W3Mo5 (Fmmm) was studied in WC, where its unit cell volume equals 497.3 Å³ and its number of formula units Z equals 4.
Ni5PdIn9 (P31m) was studied in PET-OMat-S (machine-learned potential), where its cell volume (15 atoms) equals 279.6 Å³ and its volume per atom equals 18.64 Å³.
Pr2O2Te (praseodymium oxytelluride) (I4/mmm) was studied in r2SCAN meta-GGA, where its unit cell volume (Z = 2) equals 219.4 Å³ and its volume per atom equals 21.94 Å³.
Cu13Ti5Se16 (Fmm2) was studied in r²SCAN+rVV10, where its unit cell volume equals 2842 Å³ and its number of formula units Z equals 4.
Within PET-MAD-S 1.6 (machine-learned potential), Ca4PdIn (C2/c) is found to have a cell volume (24 atoms) of 729.6 Å³.
KHgCl3 (C2/m) was studied in r²SCAN+rVV10, where its unit-cell volume equals 564.4 Å³ and its number of formula units Z equals 4.
Within DFT-LDA, Zr3O (R-3c) is found to have a conventional cell volume (hexagonal axes, 24 atoms) of 408.5 Å³.
AlN (aluminum nitride) was studied in DFT-LDA, where its cell volume equals 40.59 Å³ and its number of formula units Z equals 2.